## tetragonal AlRu<sub>2</sub>Ge<sub>2</sub> (I4/mmm, No. 139)
r2SCAN meta-GGA results
total magnetic moment per atom: 0.2 Bohr magnetons per atom

## orthorhombic SnGaLa<sub>4</sub>O (Cmcm, No. 63)
r2SCAN meta-GGA results
interband contribution to ε<sub>2</sub> at 0.5 eV: 25
interband contribution to ε<sub>2</sub> at 0.75 eV: 31
interband contribution to ε<sub>2</sub> at 1 eV: 29
interband contribution to ε<sub>2</sub> at 1.25 eV: 25
interband contribution to ε<sub>2</sub> at 1.5 eV: 19
interband contribution to ε<sub>2</sub> at 2 eV: 16

## Sr2Ca3Ni2 (C2/m), on the lattice of Sr2Ca3Pt2
DFT (PBEsol) results
density of states within about 0.2 eV of the Fermi energy: 0.472 states/eV per atom
Voigt–Reuss–Hill shear modulus: 13.80 GPa
Young's modulus (Voigt–Reuss–Hill average): 34.99 GPa
Poisson's ratio (Voigt–Reuss–Hill average): 0.268
aggregate compressional wave velocity V<sub>P</sub>: 3.651 km s⁻¹
aggregate shear-wave velocity V<sub>S</sub>: 2.056 km s⁻¹

## cuprite cuprous oxide, Mg at the Cu position next to a Cu vacancy
HSE06 hybrid DFT results
total spin moment for q = 0: 0 μ_B

## Sb_Ge at the Y<sub>3</sub>Ge<sub>5</sub>(0001)/Ge(111) interface, 2D concentration of 1.2×10¹⁴ atoms per cm²
r2SCAN meta-GGA results
remark: the Fermi level reaches a band edge; an idealized interface; this method failed its lab check
change in the conduction-band Schottky barrier with dopant segregation (doped − undoped): -0.01 eV

## cubic V<sub>9</sub>Al<sub>4</sub>La<sub>17</sub>N<sub>33</sub> (F-43m, No. 216)
r2SCAN meta-GGA results
average volume per atom: 15 A^3/atom

## PtSe2 (R-3m), at 300 K
r2SCAN+rVV10 results
median velocity of phonons carrying heat along the best-conducting direction: 2.1 km s⁻¹
median heat-carrier lifetime in the most thermally conductive direction: 33 ps

## 12R-Ru<sub>3</sub>ZrBa<sub>4</sub>O<sub>12</sub>
r2SCAN meta-GGA results
rms displacement of Ba along c at 298 K: 0.102 Å
rms displacement of Ba perpendicular to c at 298 K: 0.088 Å
rms displacement of Zr along c at 298 K: 0.060 Å
rms displacement of Zr perpendicular to c at 298 K: 0.065 Å
rms displacement of Ru along c at 298 K: 0.057 Å
rms displacement of Ru perpendicular to c at 298 K: 0.065 Å